First-principles data

PdCu₄Sb [F4̄3m, no. 216] by optB86b-vdW => unit cell volume (24 atoms) 336.2 Å³, volume per atom 14.01 Å³
Ca₂TeSe [P4/mmm, no. 123] by GGA-PBEsol => unit cell volume (4 atoms) 113.7 Å³
cubic antiperovskite Ba₃SnO by WC => cell volume V 158.3 Å³, number of formula units Z 1, volume per atom 31.66 Å³
AgIn [P4/nmm, no. 129] by AM05 => unit cell volume (Z = 2) 81.48 Å³
Li₄In₂GaAs [R3̄m, no. 166] by GGA-PBEsol => unit cell volume (hexagonal axes, 24 atoms) 413.7 Å³, volume per atom 17.24 Å³
Sr₃OS₂ [P3̄m1, no. 164] by r²SCAN => volume of the conventional unit cell (6 atoms) 142.5 Å³
chalcopyrite BeSiAs₂ [I4̄2d, no. 122] by r2SCAN+rVV10 => unit cell volume 300.6 Å³, number of atoms in the cell 16
Be3La2P4 [P-6m2] by AM05 => unit cell volume (Z = 1) 195.7 Å³, volume per atom 21.74 Å³